PBEsol+DMFT predicts that Cr2NiGe in P4/mmm, tetragonal has an electronic specific-heat coefficient γ of 10.244 mJ/(mol K²).
PBEsol+DMFT gives CoPt6In in P4/mmm (+1% biaxial strain in the (001) plane) (remark: not the ground state) an electronic specific-heat coefficient γ of 79.208 mJ/(mol K²).
r2SCAN+rVV10 gives LiBaTe2 in P4/nmm, tetragonal an E above hull of 41 meV per atom, a cohesive energy of 3.68 eV atom⁻¹, a total DOS at the Fermi energy of 0.12 per eV per atom, a γ_band of 1.12 mJ/(mol K²), a theoretical density of 5.29 g cm⁻³ and a SOC-corrected formation energy of -1.463 eV atom⁻¹.
PBEsol+DMFT predicts that Sc2Ni6Si in P-3m1, trigonal has an electronic specific-heat coefficient γ of 13.554 mJ/(mol K²).